r2SCAN + spin-orbit coupling gives holes in lithium praseodymium germanide (LiPrGe) (P-62m) (remark: The undoped crystal's own electrons and holes change the coefficient by 10 μV/K or more up to 10²⁰ per cm³ at 300 K, up to 10²⁰ at 600 K and up to 10²¹ at 900 K, and the second set's often at heavier doping and lower temperature too. Those values, of which some even have their sign reversed, hang on the overlap, and on giving electrons and holes the same relaxation time. r2SCAN can close a real gap. In the DFT code and without spin-orbit coupling, HSE06 gives these bands no gap) a maximum power factor divided by relaxation time at 300 K with a Seebeck coefficient magnitude of at least 100 μV/K of 7.4 ×10¹⁰ W/(m K² s).
r2SCAN + spin-orbit coupling gives holes in Ca2AsI (R-3m) a peak relaxation-time-normalized power factor at 300 K of 6.7 ×10¹⁰ W/(m K² s), a peak relaxation-time-normalized power factor at 600 K of 25 ×10¹⁰ W/(m K² s) and a peak relaxation-time-normalized power factor at 900 K of 43 ×10¹⁰ W/(m K² s).
r2SCAN + spin-orbit coupling predicts that conduction electrons in indium tungsten oxide (In6WO12) (R-3) has a peak relaxation-time-normalized power factor at 300 K of 2.1 ×10¹⁰ W/(m K² s), a peak relaxation-time-normalized power factor at 600 K of 5.8 ×10¹⁰ W/(m K² s) and a peak relaxation-time-normalized power factor at 900 K of 9.6 ×10¹⁰ W/(m K² s).
r2SCAN + spin-orbit coupling gives conduction electrons in ZnPtTeO6 (P-31c) a maximum power factor divided by relaxation time at 300 K with a Seebeck coefficient magnitude of at least 100 μV/K of 2.5 ×10¹⁰ W/(m K² s) and a maximum power factor divided by relaxation time at 600 K with a Seebeck coefficient magnitude of at least 100 μV/K of 24 ×10¹⁰ W/(m K² s).